Simulation summary

formula, symmetry, case, method, remark, self-trapping energy E_ST [eV]
brownmillerite Sr2In2O5, Ima2, self-trapped hole, r²SCAN, no self-trapped carrier was found, 0.00